When monoclinic Cu₄SiGeTe₆ [Cm] is calculated with r2SCAN meta-GGA, the cell volume V is 634.3 Å³ and the number of formula units Z is 2.